Computed values

When free carriers (electrons) in ordered Cd0.5Zn0.5Se [R3m] is calculated with HSE06 + spin-orbit coupling, the (PF/τ)_max (300 K) is 1.4 ×10¹⁰ W/(m K² s), the (PF/τ)_max (600 K) is 3.8 ×10¹⁰ W/(m K² s) and the (PF/τ)_max (900 K) is 6.9 ×10¹⁰ W/(m K² s).
We ran r2SCAN + spin-orbit coupling on free carriers (electrons) in ZnBe2Se3 [Cc] and found that its (PF/τ)_max (300 K) is 7.9 ×10¹⁰ W/(m K² s), its (PF/τ)_max (600 K) is 24 ×10¹⁰ W/(m K² s) and its (PF/τ)_max (900 K) is 44 ×10¹⁰ W/(m K² s).
When positive charge carriers (holes) in ScTaCo2Sb2 [Pmn21] is calculated with r2SCAN + spin-orbit coupling (remark: The undoped crystal's own electrons and holes change the coefficient by 10 μV/K or more up to 10¹⁹ per cm³ at 900 K, and the second set's often at heavier doping and lower temperature too. Those values hang on the gap, and on giving electrons and holes the same relaxation time. HSE06 gives these bands a gap of 1.21 eV), the (PF/τ)_max (300 K) is 6.3 ×10¹⁰ W/(m K² s), the (PF/τ)_max (600 K) is 18 ×10¹⁰ W/(m K² s) and the (PF/τ)_max (900 K) is 32 ×10¹⁰ W/(m K² s).
We ran r2SCAN + spin-orbit coupling on free carriers (electrons) in luzonite Cu3AsS4 (remark: The undoped crystal's own electrons and holes change the coefficient by 10 μV/K or more up to 10¹⁹ per cm³ at 300 K, up to 10²⁰ at 600 K and up to 10²⁰ at 900 K, and the second set's often at heavier doping and lower temperature too. Those values, of which some even have their sign reversed, hang on the overlap, and on giving electrons and holes the same relaxation time. r2SCAN can close a real gap. HSE06 gives these bands a gap of 0.72 eV) and found that its (PF/τ)_max (300 K) is 4.6 ×10¹⁰ W/(m K² s), its (PF/τ)_max (600 K) is 12 ×10¹⁰ W/(m K² s) and its (PF/τ)_max (900 K) is 20 ×10¹⁰ W/(m K² s).
We ran HSE06 + spin-orbit coupling on electrons in Sr5P4 [Cmce] and found that its (PF/τ)_max (300 K) is 40 ×10¹⁰ W/(m K² s), its (PF/τ)_max (600 K) is 59 ×10¹⁰ W/(m K² s) and its (PF/τ)_max (900 K) is 67 ×10¹⁰ W/(m K² s).
We ran r2SCAN + spin-orbit coupling on holes in K2AlF5 [P4/mmm] (remark: The holes are so heavy that they may hop rather than move in bands, which the calculation assumes) and found that its (PF/τ)_max (300 K) is 9.7 ×10¹⁰ W/(m K² s), its (PF/τ)_max (600 K) is 9.8 ×10¹⁰ W/(m K² s) and its (PF/τ)_max (900 K) is 8.5 ×10¹⁰ W/(m K² s).
When positive charge carriers (holes) in BaLaAuTe2Se [Cmcm] is calculated with HSE06 + spin-orbit coupling, the maximum S²σ/τ at room temperature for abs(S) ≥ 100 μV/K is 3.3 ×10¹⁰ W/(m K² s).
When holes in CdSiAsP [Cc] is calculated with HSE06 + spin-orbit coupling, the maximum S²σ/τ at room temperature for abs(S) ≥ 100 μV/K is 6.2 ×10¹⁰ W/(m K² s).
We ran r2SCAN + spin-orbit coupling on positive charge carriers (holes) in CuAu-I Ga0.5Al0.5As and found that its (PF/τ)_max (300 K) is 9.3 ×10¹⁰ W/(m K² s), its (PF/τ)_max (600 K) is 35 ×10¹⁰ W/(m K² s) and its (PF/τ)_max (900 K) is 69 ×10¹⁰ W/(m K² s).
We ran r2SCAN + spin-orbit coupling on positive charge carriers (holes) in beta-magnesium molybdate (remark: The holes are so heavy that they may hop rather than move in bands, which the calculation assumes) and found that its (PF/τ)_max (300 K) is 6.9 ×10¹⁰ W/(m K² s), its (PF/τ)_max (600 K) is 11 ×10¹⁰ W/(m K² s) and its (PF/τ)_max (900 K) is 14 ×10¹⁰ W/(m K² s).
We ran HSE06 + spin-orbit coupling on free carriers (electrons) in sodium stannate trihydrate [R-3] and found that its (PF/τ)_max (300 K) is 2.8 ×10¹⁰ W/(m K² s), its (PF/τ)_max (600 K) is 7.8 ×10¹⁰ W/(m K² s) and its (PF/τ)_max (900 K) is 14 ×10¹⁰ W/(m K² s).
When electrons in PdAs2 [Pa-3] is calculated with HSE06 + spin-orbit coupling, the (PF/τ)_max (300 K) is 7.2 ×10¹⁰ W/(m K² s), the (PF/τ)_max (600 K) is 17 ×10¹⁰ W/(m K² s) and the (PF/τ)_max (900 K) is 21 ×10¹⁰ W/(m K² s).
When free carriers (electrons) in CaSi7N10 [Pc] is calculated with r2SCAN + spin-orbit coupling, the (PF/τ)_max (300 K) is 3.0 ×10¹⁰ W/(m K² s), the (PF/τ)_max (600 K) is 7.7 ×10¹⁰ W/(m K² s) and the (PF/τ)_max (900 K) is 12 ×10¹⁰ W/(m K² s).
When positive charge carriers (holes) in SrHfSi3O9 [P-6c2] is calculated with HSE06 + spin-orbit coupling, the (PF/τ)_max (300 K) is 13 ×10¹⁰ W/(m K² s), the (PF/τ)_max (600 K) is 24 ×10¹⁰ W/(m K² s) and the (PF/τ)_max (900 K) is 28 ×10¹⁰ W/(m K² s).
We ran r2SCAN + spin-orbit coupling on free carriers (electrons) in GaAlSbAs [R3m] (remark: The undoped crystal's own electrons and holes change the coefficient by 10 μV/K or more up to 10¹⁹ per cm³ at 300 K, up to 10¹⁹ at 600 K and up to 10¹⁹ at 900 K, and the second set's often at heavier doping and lower temperature too. Those values hang on the gap, and on giving electrons and holes the same relaxation time. r2SCAN usually makes a gap too narrow. HSE06 gives these bands a gap of 0.04 eV; Its coefficient falls faster with doping than any band allows, so the sums have failed) and found that its (PF/τ)_max (300 K) is 2.0 ×10¹⁰ W/(m K² s), its (PF/τ)_max (600 K) is 5.7 ×10¹⁰ W/(m K² s) and its (PF/τ)_max (900 K) is 13 ×10¹⁰ W/(m K² s).
When free carriers (electrons) in Lu3TaO7 [P-1] is calculated with HSE06 + spin-orbit coupling, the (PF/τ)_max (300 K) is 9.4 ×10¹⁰ W/(m K² s), the (PF/τ)_max (600 K) is 17 ×10¹⁰ W/(m K² s) and the (PF/τ)_max (900 K) is 23 ×10¹⁰ W/(m K² s).